First-principles data

vdW-DF2 predicts that Ti2NbTe2 (I4/mmm) has a unit-cell volume (Z = 2) of 246.1 Å³.
r2SCAN meta-GGA gives ordered Cd0.25Hg0.5Zn0.25Te (Pm, no. 6) a unit-cell volume of 268.7 Å³ and a number of atoms in the cell of 8.
HSE06 hybrid DFT predicts that Ni5PtAl2 intermetallic (I4/mmm, no. 139) has a unit-cell volume (16 atoms) of 190.1 Å³.
PBE+D3(BJ) gives Ga2SeS (P-6m2, no. 187) a unit-cell volume of 183.3 Å³ and a number of formula units Z of 2.
MACE-MPA-0 (machine-learned potential) predicts that the scandium niobium oxide ScNbO4 (P-4m2, no. 115) has a unit-cell volume of 65.29 Å³ and a number of formula units Z of 1.
r2SCAN+SOC predicts that Ag6CdIn intermetallic (P4/mmm, no. 123) has a unit-cell volume (Z = 1) of 144.9 Å³ and a volume per atom of 18.11 Å³.
PET-MAD-S 1.6 (machine-learned potential) predicts that ordered Ba0.5Sr0.5TiO3 (R3m, no. 160) has a unit-cell volume (hexagonal axes, 30 atoms) of 375.0 Å³ and a volume per atom of 12.50 Å³.
r2SCAN meta-GGA predicts that TaMnCo2 (Fm-3m) has a unit-cell volume (16 atoms) of 210.6 Å³ and a volume per atom of 13.16 Å³.